First-principles data

Within r2SCAN with HSE06 band edges, C_P in LaZnPO (P4/nmm, tetragonal) (in the growth that favours it most) (remark: further charges may be stable) is found to have a formation energy with the Fermi level at midgap of 2.63 eV.
Sc3TiNb3N8 (R-3m, rhombohedral) was studied in r2SCAN meta-GGA, where its λ_dip (reflectance) equals 650 nm and its reflectance at the dip equals 30 %.
Within r2SCAN meta-GGA, CuCdF4 (I4/mcm, tetragonal) (at 300 K) is found to have a lattice thermal conductivity of 3.6 W m⁻¹ K⁻¹, an isotopically pure lattice thermal conductivity of 3.6 W m⁻¹ K⁻¹, a lattice thermal conductivity at a grain size of 100 nm of 2.7 W m⁻¹ K⁻¹, a phonon thermal diffusivity of 1.2 mm²/s, a constant-volume volumetric heat capacity ρc_v of 2.95 MJ/(m³ K) and a heat-capacity-weighted mean anharmonic linewidth relative to frequency (%) of 4.2.
BaHf2Al20 (Fd-3m, cubic) was studied in r2SCAN meta-GGA, where its cell volume per atom equals 18.3 Å3/atom.
Within r2SCAN+SOC, n-type carriers in Sr3Sc(BO3)3 (R-3, rhombohedral) (remark: The electrons are so heavy that they may hop rather than move in bands, which the calculation assumes) is found to have a thermoelectric power at room temperature and a carrier density of 1e+18 cm⁻³ of -835 μV/K, a thermoelectric power at room temperature and a carrier density of 1e+19 cm⁻³ of -636 μV/K, a thermoelectric power at room temperature and a carrier density of 1e+20 cm⁻³ of -439 μV/K and a thermoelectric power at room temperature and a carrier density of 1e+21 cm⁻³ of -248 μV/K.
Within r2SCANh, HfPt3S3Se5 (Pm, monoclinic) is found to have a calculated band-gap energy of 0.85 eV.
SrPtMnGe2 (I-4m2, tetragonal) was studied in vdW-DF (remark: doubtful: it includes the strain energy of another functional's geometry), where its formation enthalpy equals -0.52 eV/atom.
InSb2Se (C2/m) was studied in r2SCAN+rVV10, where its modulus of rigidity equals 11.9 GPa, its elastic modulus (E) equals 28.8 GPa, its ν equals 0.21, its density equals 5.81 g/cc, its bulk modulus under hydrostatic loading equals 10.0 GPa and its elastic anisotropy index Aᵁ equals 5.6.
TaVW (Imma, orthorhombic) was studied in r2SCAN meta-GGA, where its unsigned quadrupole coupling constant (QCC) of V equals 2.97 MHz, its highest ν_NQR(V) equals 0.630 MHz, its principal EFG component V_zz at the W site equals 6.66 ×10²¹ V/m² and its η of the EFG at W equals 0.76.
RbUV2O8 (P-3m1, trigonal) was studied in r2SCAN+U, where its magnetic moment per atom equals 0.08 μB per atom.
Se_S in Cu2CdGeSe3S (Cm, monoclinic) (in the growth that favours it most) was studied in r2SCAN with HSE06 band edges, where its E_form at the VBM (q = 0) equals -0.05 eV.
Hf3Fe4Ge2Si2 (Immm) was studied in r2SCAN meta-GGA, where its principal EFG component V_zz at the Si site equals -2.57 ×10²¹ V/m² and its η of the EFG at Si equals 0.13.
BiMg2InO6 (R3) (at 300 K) was studied in r2SCAN meta-GGA, where its third-order force as a percentage of the second-order force for classical thermal displacements equals 16, its percent of heat-carrying phonon scattering due to four-phonon processes equals 3 and its 100 × κ_C/(κ_P + κ_C) equals 2.
Within r2SCAN meta-GGA, ScTi2Pt9 (P4/mmm, tetragonal) is found to have a spectral reflectance R(λ) at 450 nm of 61 %, a spectral reflectance R(λ) at 550 nm of 63 %, a spectral reflectance R(λ) at 633 nm of 59 % and a spectral reflectance R(λ) at 650 nm of 59 %.
CuHg2AlTe4 (Pmn21, orthorhombic) was studied in AMSET without the carriers' screening of phonons (r2SCAN's bands fitted to HSE06's, with spin-orbit coupling), where its AMSET hole drift mobility at T = 600 K equals 23 cm²/Vs, its peak thermoelectric power factor (PF) for holes calculated with AMSET at 600 K equals 11.8 μW/(cm K²), its Seebeck coefficient calculated with AMSET at 600 K and a hole concentration of 10¹⁹ cm⁻³ equals 349 μV/K, its p-type zT_max at 600 K for an assumed κ_lat equals 0.44, its AMSET hole mobility along the second-best axis at 600 K equals 21 cm²/Vs and its 1/τ_POP (holes, pure crystal, 600 K) equals 126.5 per ps.
TiTaNbMo6 (Fmm2) was studied in SevenNet-0 (machine-learned potential), where its formation enthalpy equals -0.19 eV/atom.